Computed values

Calculations on CdZn3Se2Te2 (Cm) with DFT-PBEsol (remark: doubtful) yield a relative permittivity εr (electronic contribution, averaged over directions) of 8.293 and a direction-averaged n(0) of 2.880.

With DFT-PBEsol, we obtain for CoFe (C2/m, monoclinic) (+1.5% biaxial strain in the (001) plane) a distance from Co to its farthest first-shell neighbor of 2.461 Å and a perpendicular strain ε⊥ along the (001) normal of -1.183 %.

With DFT-r2SCAN, we obtain for La3Rh2In4 (P-6, hexagonal) a cell volume per atom of 24.9 Å³/atom.

Calculations on TlLuSe2 (R-3m, rhombohedral) with DFT-HSE06 yield a calculated lowest direct bandgap of 2.51 eV, a calculated energy gap including spin-orbit interaction of 1.28 eV and a calculated minimum direct band gap with spin-orbit coupling of 2.35 eV.

With r²SCAN+rVV10, we obtain for C4H5N3O5 (Cmc21) a hole effective mass along c of 1.9 m₀ and a hole effective mass along [010] of 4.6 m₀.

With DFT-r2SCAN, we obtain for Pd2Bi (Cmc21, orthorhombic) a formation energy from the elements of -0.22 eV/atom.

With DFT-PBEsol, we obtain for BaPdSi2 (R-3m, rhombohedral) a min. optical phonon freq. at Γ (imag. as negative) of 97.06 cm⁻¹, a phonon-induced electrical resistivity parallel to the basal plane at 300 K of 25.58 uOhm cm, a phonon-induced electrical resistivity in the c direction at 300 K of 57.47 uOhm cm, an electron-phonon interaction constant lambda of 0.424 and an electronic mean free path ℓ at 300 K of 6.684 nm.

Calculations on the 121Sb Mössbauer parameters of sarabauite CaSb10O10S6 with DFT-r2SCAN yield an average isomer shift relative to InSb of -4.06 mm/s.

Calculations on HfNiAl2 (Cmcm, orthorhombic) with DFT-r2SCAN yield a ρ × λ (worst axis) of 21.6 ×10⁻¹⁶ Ω m².

With DFT-r2SCAN, we obtain for Sr3CaSn12 (P4/mmm, tetragonal) an electric field gradient (EFG) Vzz at calcium nuclei of -0.33 ×10²¹ V/m², a η of the EFG at Ca of 0.00, a size of the Ca NMR quadrupolar coupling CQ of 0.329 MHz and a Ca NQR frequency ν_NQR (highest line) of 0.071 MHz.

With DFT-r2SCAN, we obtain for stannite-type Cu2CdSiTe4 (remark: without LO-TO splitting) a highest optical phonon frequency at Γ of 351 cm⁻¹.

Calculations on SrY2O4 (Cmcm) with DFT-r2SCAN yield a formation energy from the elements of -3.65 eV/atom.

With r²SCAN+rVV10, we obtain for Cs2GaNpCl6 (Fm-3m, cubic) a net magnetic moment μ of 0.00 Bohr magnetons per atom.

With r²SCAN+U+rVV10, we obtain for Cs6Fe3Br14 (P1) a convex hull distance ΔE_hull of 52 meV per atom and a density ρ of 3.86 g cm⁻³.

With DFT-r2SCAN, we obtain for V6GaSn (Amm2, orthorhombic) a Sn 5s orbital occupancy per atom of 1.3, a mean energy of the filled tin 5s states measured from the Fermi level of -8.76 eV, a Sn 5p orbital occupancy per atom of 3.2 and a mean energy of the filled tin 5p states measured from the Fermi level of -3.63 eV.

Calculations on Sr3Rh3Sn (Cmcm) with DFT-r2SCAN yield a width of the energy range where the principal components of Re ε differ in sign of 0.00 eV and an average imaginary part of the interband relative permittivity (800–2500 nm) of 26.